## Ba₃Sb₂O₈ [R3̄m], under biaxial strain of +1.2% in the (0001) plane
HSE06 results
lattice parameter a: 6.180 Å
unit-cell edge length c: 21.14 Å
ρ: 5.583 g cm⁻³
average nearest-neighbour interatomic distance: 2.038 Å
shortest Sb–neighbor distance in the first coordination shell: 1.860 Å
distance from antimony to the furthest atom in its first coordination sphere: 1.877 Å